DFT results

| Formula | Symmetry | Case | Method | Remark | Result |
|---|---|---|---|---|---|
| ordered Cs₁.₅Rb₀.₅CuP | Pm | biaxially strained by -1.2% in the (100) plane | SevenNet-l3i5 (machine-learned potential) | doubtful: it relaxed to a cell whose proportions differ from the given one's by over 8% | strain energy 0.548 meV atom⁻¹; ⟨σ∥⟩ (tension positive) -0.226 GPa |
| delafossite YCuO₂ | R3̄m | +3% [112̄0]/[11̄00] shear strain | r2SCAN | - | strain energy 2.660 meV atom⁻¹; stress in shear 1.849 GPa |
| cubic barium disilicide | - | biaxially strained by +2% in the (111) plane | LDA | - | strain energy 8.064 meV atom⁻¹; ⟨σ∥⟩ (tension positive) 2.584 GPa |
| ZrIr₂Zn | P4/mmm | biaxially strained by +1.5% in the (110) plane | PET-OMat-S (machine-learned potential) | - | strain energy 8.209 meV atom⁻¹; ⟨σ∥⟩ (tension positive) 5.459 GPa |